DFT results

Formula	Space group	Theory	Result
tetragonal MnPt4CuGa2	P4/mmm	DFT-r2SCAN	energy above the hull (EAH) 53 meV atom⁻¹; energy of cohesion 5.01 eV per atom; total DOS at the Fermi energy 0.31 per eV per atom; unenhanced Sommerfeld coefficient γ 5.76 mJ/(mol K²); mass density 15 g/cm^3; SOC-corrected formation energy -0.542 eV per atom
trigonal Mo3Fe8Ir	P3m1	DFT-r2SCAN	energy above the hull (EAH) 164 meV atom⁻¹; energy of cohesion 5.01 eV per atom; total DOS at the Fermi energy 0.92 per eV per atom; unenhanced Sommerfeld coefficient γ 25.9 mJ/(mol K²); mass density 10.01 g/cm^3; SOC-corrected formation energy 0.098 eV per atom
tetragonal La2AuZn4Al3	P-4m2	DFT-r2SCAN	energy above the hull (EAH) 63 meV atom⁻¹; energy of cohesion 3.29 eV per atom; total DOS at the Fermi energy 0.37 per eV per atom; unenhanced Sommerfeld coefficient γ 8.7 mJ/(mol K²); mass density 6.75 g/cm^3; SOC-corrected formation energy -0.503 eV per atom
monoclinic CaCuGe3	C2/m	DFT-r2SCAN	energy above the hull (EAH) 64 meV atom⁻¹; energy of cohesion 3.83 eV per atom; total DOS at the Fermi energy 0.26 per eV per atom; unenhanced Sommerfeld coefficient γ 3.05 mJ/(mol K²); mass density 5.56 g/cm^3
orthorhombic Y5Ni2Te2	Cmcm	r²SCAN+rVV10	energy above the hull (EAH) 0.0 meV atom⁻¹; energy of cohesion 4.96 eV per atom; total DOS at the Fermi energy 0.81 per eV per atom; unenhanced Sommerfeld coefficient γ 17.19 mJ/(mol K²); mass density 6.11 g/cm^3; SOC-corrected formation energy -0.892 eV per atom
hexagonal LaAgSi	P63/mmc	DFT-r2SCAN	energy above the hull (EAH) 0.0 meV atom⁻¹; energy of cohesion 4.45 eV per atom; total DOS at the Fermi energy 0.15 per eV per atom; unenhanced Sommerfeld coefficient γ 1.05 mJ/(mol K²); mass density 6.43 g/cm^3
monoclinic La11Co4Ge6	C2/m	DFT-r2SCAN	energy above the hull (EAH) 34 meV atom⁻¹; energy of cohesion 4.70 eV per atom; total DOS at the Fermi energy 0.47 per eV per atom; unenhanced Sommerfeld coefficient γ 23.1 mJ/(mol K²); mass density 6.54 g/cm^3
tetragonal HoFe4Al8	I4/mmm	DFT-r2SCAN	energy above the hull (EAH) 0.0 meV atom⁻¹; total DOS at the Fermi energy 0.47 per eV per atom; unenhanced Sommerfeld coefficient γ 14.3 mJ/(mol K²); mass density 5.31 g/cm^3; net magnetisation without the 4f contribution 7 μB per formula unit
tetragonal Mg3Ag13	P4mm	DFT-r2SCAN	energy above the hull (EAH) 0.0 meV atom⁻¹; energy of cohesion 2.75 eV per atom; total DOS at the Fermi energy 0.25 per eV per atom; unenhanced Sommerfeld coefficient γ 9.6 mJ/(mol K²); mass density 8.80 g/cm^3
orthorhombic MnFe6B2	Immm	DFT-r2SCAN	energy above the hull (EAH) 148 meV atom⁻¹; energy of cohesion 4.88 eV per atom; total DOS at the Fermi energy 0.51 per eV per atom; unenhanced Sommerfeld coefficient γ 10.80 mJ/(mol K²); mass density 7.32 g/cm^3
trigonal LaMgNi2As2	P-3m1	DFT-r2SCAN	energy above the hull (EAH) 37 meV atom⁻¹; energy of cohesion 4.30 eV per atom; total DOS at the Fermi energy 0.48 per eV per atom; unenhanced Sommerfeld coefficient γ 6.84 mJ/(mol K²); mass density 6.88 g/cm^3
YSc2P3	Immm	DFT-r2SCAN	energy above the hull (EAH) 31 meV atom⁻¹; energy of cohesion 5.44 eV per atom; total DOS at the Fermi energy 0.10 per eV per atom; unenhanced Sommerfeld coefficient γ 1.32 mJ/(mol K²); mass density 3.72 g/cm^3
La3Pd7Au2	R-3m	DFT-r2SCAN	energy above the hull (EAH) 47 meV atom⁻¹; energy of cohesion 4.72 eV per atom; total DOS at the Fermi energy 0.49 per eV per atom; unenhanced Sommerfeld coefficient γ 13.9 mJ/(mol K²); mass density 10.92 g/cm^3; SOC-corrected formation energy -0.773 eV per atom
monoclinic Sc6As2SeS3	C2/m	DFT-r2SCAN	energy above the hull (EAH) 18 meV atom⁻¹; energy of cohesion 5.35 eV per atom; total DOS at the Fermi energy 0.42 per eV per atom; unenhanced Sommerfeld coefficient γ 11.9 mJ/(mol K²); mass density 4.32 g/cm^3
hexagonal Sr3PdAl3Si2	P-62m	DFT-r2SCAN	energy above the hull (EAH) 116 meV atom⁻¹; energy of cohesion 3.75 eV per atom; total DOS at the Fermi energy 0.40 per eV per atom; unenhanced Sommerfeld coefficient γ 8.46 mJ/(mol K²); mass density 4.13 g/cm^3
Sr2Rh5Si4	Fmmm	DFT-r2SCAN	energy above the hull (EAH) 49 meV atom⁻¹; energy of cohesion 5.42 eV per atom; total DOS at the Fermi energy 0.47 per eV per atom; unenhanced Sommerfeld coefficient γ 12.2 mJ/(mol K²); mass density 6.79 g/cm^3
orthorhombic Mg2Ag7Sn2Sb	Cmmm	DFT-r2SCAN	energy above the hull (EAH) 137 meV atom⁻¹; energy of cohesion 2.71 eV per atom; total DOS at the Fermi energy 0.31 per eV per atom; unenhanced Sommerfeld coefficient γ 8.9 mJ/(mol K²); mass density 7.96 g/cm^3; SOC-corrected formation energy 0.009 eV per atom
tetragonal CaMg6In2	P4/mmm	DFT-r2SCAN	energy above the hull (EAH) 37 meV atom⁻¹; energy of cohesion 2.07 eV per atom; total DOS at the Fermi energy 0.43 per eV per atom; unenhanced Sommerfeld coefficient γ 9.09 mJ/(mol K²); mass density 3.08 g/cm^3
monoclinic Zr2Ta4In3C3	C2/c	DFT-r2SCAN	energy above the hull (EAH) 21 meV atom⁻¹; energy of cohesion 6.72 eV per atom; total DOS at the Fermi energy 0.29 per eV per atom; unenhanced Sommerfeld coefficient γ 8.3 mJ/(mol K²); mass density 10.93 g/cm^3; SOC-corrected formation energy -0.624 eV per atom
orthorhombic Mn2Pd3In	Cmmm	DFT-r2SCAN	energy above the hull (EAH) 23 meV atom⁻¹; energy of cohesion 4.06 eV per atom; total DOS at the Fermi energy 0.30 per eV per atom; unenhanced Sommerfeld coefficient γ 4.20 mJ/(mol K²); mass density 9.59 g/cm^3
tetragonal MgMn2AlGe2	P4mm	DFT-r2SCAN	energy above the hull (EAH) 59 meV atom⁻¹; energy of cohesion 3.45 eV per atom; total DOS at the Fermi energy 0.36 per eV per atom; unenhanced Sommerfeld coefficient γ 5.10 mJ/(mol K²); mass density 5.09 g/cm^3
monoclinic Sc2AuZn2	Cm	DFT-r2SCAN	energy above the hull (EAH) 51 meV atom⁻¹; energy of cohesion 3.42 eV per atom; total DOS at the Fermi energy 0.61 per eV per atom; unenhanced Sommerfeld coefficient γ 7.15 mJ/(mol K²); mass density 7.55 g/cm^3; SOC-corrected formation energy -0.558 eV per atom
Pd2PtSn	P4/mmm	DFT-r2SCAN	energy above the hull (EAH) 0.0 meV atom⁻¹; energy of cohesion 4.77 eV per atom; total DOS at the Fermi energy 0.20 per eV per atom; unenhanced Sommerfeld coefficient γ 1.84 mJ/(mol K²); mass density 13.58 g/cm^3; SOC-corrected formation energy -0.461 eV per atom
rhombohedral WPd2Au	R-3m	DFT-r2SCAN	energy above the hull (EAH) 88 meV atom⁻¹; energy of cohesion 4.90 eV per atom; total DOS at the Fermi energy 0.90 per eV per atom; unenhanced Sommerfeld coefficient γ 8.48 mJ/(mol K²); mass density 15.67 g/cm^3; SOC-corrected formation energy 0.002 eV per atom